Calculated properties

MgSc2O4 [Fd-3m]
functional: Boltzmann equation in r²SCAN
r2SCAN BTE coherent share of κ_lat at room temperature: 3.08 %
ratio of κL in the most conductive direction to that in the least conductive at room temperature (Boltzmann transport, r²SCAN): 1.00
κ_lat along the lowest-conductivity axis (T = 300 K, BTE, r²SCAN): 23.13 W/m-K
mean phonon Γ/ω at room temperature (r2SCAN BTE): 1.13 %
avg. lattice thermal conductivity (LTC) at room temperature with the r2SCAN meta-GGA: 23.1 W/m-K

GaAlN2 [I-42d], C on N's site
functional: r²SCAN with HSE06 band edges
E(0/-1) - E_VBM: 1.51 eV
E_CBM - E(0/-1): 2.72 eV

Ba2AsSe3Br [Pnma], nitrogen replacing selenium, 8d: 0.21, 0.0, 0.42
functional: r²SCAN+rVV10 with HSE06 band edges
E(+1/0) - E_VBM: 0.11 eV
E_CBM - E(+1/0): 2.48 eV
E(0/-1) - E_VBM: 0.94 eV
E_CBM - E(0/-1): 1.65 eV

NiAs-type CrTe
functional: HSE
magnetic moment per atom: 2.00 μ_B/atom
measured: saturation moment per atom = 1.15 μB (NiAs type)